We ran DFT (r2SCAN) on Zn₂Rh₇Sr₃ (space group No. 166) and found that its L* is 85, its CIE a* is 1, its CIE 1976 b* coordinate is 5 and its chroma (C*ab) is 5.
We ran r2SCAN+U on TiNiCa₂O₆ (space group No. 148) and found that its splitting of the top two valence bands is 0.07 eV.
We ran DFT (r2SCAN) on CsGa2P5O16 (space group Pc) and found that its closest P–O contact distance is 1.47 angstrom, its closest Ga–O contact distance is 1.89 angstrom and its closest Cs–O contact distance is 3.11 angstrom.
When GaY₃O (space group No. 63) is calculated with DFT (r2SCAN), the DOS at the Fermi level is 0.50 per eV per atom.
We ran DFT (r2SCAN) on MoW₂Ta₃ (space group No. 10) and found that its volume is 16.8 Å3/atom.
When CrZnP₂O₇ (space group No. 14) is calculated with r2SCAN+U, the G-modulus is 46 GPa and the Young's modulus is 118 GPa.
We ran r2SCAN shifted to the HSE06 gap on Ba5Mo2N7 (space group P-1) and found that its static index of refraction (electronic only) is 2.47, its clamped-ion dielectric permittivity ε(∞) is 6.09, its real refractive index (589 nm) is 2.66, its birefringence Δn at long wavelengths is 0.123, its 589 nm birefringence is 0.327 and its threshold energy for direct absorption of 1 per micrometer is 1.81 eV.
We ran r2SCAN+rVV10 on cubic RhSi(100) on a monoclinic YTaO₄(11-1) substrate (remark: this method failed a lab check: work of separation) and found that its work of separation W_sep is 0.945 J/m2.